Computed values

compound & symmetry & functional & remark & result \\
\hline
tetragonal TaMo2N & #129 & r²SCAN & - & magnetic moment 0.00 μB/formula unit \\
hexagonal Li3Y3PbBi2 & #187 & r²SCAN & - & net moment per formula unit 0.00 μB \\
rhombohedral ScIn5O4 & #166 & r²SCAN & - & magnetic moment 0.00 μB per formula unit \\
monoclinic Si2AsPH2 & #4 & r²SCAN & - & total magnetic moment per formula unit 0.00 μB \\
monoclinic Ca2Au2Al & #15 & r²SCAN & - & magnetic moment per formula unit 0.00 μB \\
orthorhombic Fe5PtNi4 & #47 & r²SCAN & another spin order may be lower & magnetic moment per formula unit 17.84 μB \\
tetragonal HfFe2Ge2 & #139 & r²SCAN & - & net moment per formula unit 0.00 μB \\
cubic ScRhFeCd & #216 & HSE & another spin order may be lower & net magnetic moment 2.60 μB per formula unit \\
rhombohedral MnRh2In & #166 & AM05+SOC & - & net magnetic moment 0.00 μB/formula unit \\
cubic SrPd3O4 & #223 & HSE & - & magnetic moment 0.00 μB per formula unit \\
Ba2Pa6OsIr & Fm-3m & r²SCAN & - & net moment 0.00 μB/formula unit \\
hexagonal Hf2ZrN & #194 & r²SCAN & - & net magnetic moment 0.00 μB/formula unit \\
orthorhombic W2AlGeSi2 & #39 & r²SCAN & - & magnetic moment 0.00 μB per formula unit \\
cubic TiCl2 & #225 & HSE06+D3(BJ) & another spin order may be lower & total magnetic moment 2.00 μB/formula unit \\
PbIBr2 & C2/m & optB86b-vdW & - & M_tot per f.u. 0.00 μ_B \\
SrFe2Si2O8 & P-3 & r2SCAN+U & - & magnetic moment 0.00 μB per formula unit \\